According to r2SCAN, Rh4 Si1 Zn3 [R$\bar{3}$m] has a mean Bader charge (Rh) of -0.58 e, a mean Bader charge (Zn) of 0.50 e and a mean Bader charge (Si) of 0.84 e.
At the r²SCAN+rVV10 level, Bi3 Ho5 [Pnma] shows a mean Bader charge (Ho) of 1.10 e and a mean Bader charge (Bi) of -1.84 e.